According to BEEF-vdW, orthorhombic SnGe<sub>3</sub>Si<sub>6</sub> in Imm2, orthorhombic (ε<sub>biax</sub> = -3% in the (100) plane) (remark: doubtful: differences from other cells or methods may come from unequal k-meshes, smearings or other settings) has a minimum optical phonon frequency ω<sub>min</sub> at the Γ point (imaginary modes negative) of 41.25 cm^-1.
According to HSE06, orthorhombic CdBe<sub>3</sub>S<sub>3</sub>Se in Pmm2, orthorhombic (+1.5% strain applied along the [100] axis) has a minimum optical phonon frequency ω<sub>min</sub> at the Γ point (imaginary modes negative) of 71.36 cm^-1.
According to PBEsol+D3(BJ), CdI2-type SiS2 in P-3m1 (-1% uniaxial strain along [11-20]) has a minimum optical phonon frequency ω<sub>min</sub> at the Γ point (imaginary modes negative) of 250.9 cm^-1.
At the MACE-MPA-0 (machine-learned potential) level, cubic magnesium peroxide shows a minimum optical phonon frequency ω<sub>min</sub> at the Γ point (imaginary modes negative) of 179.5 cm^-1.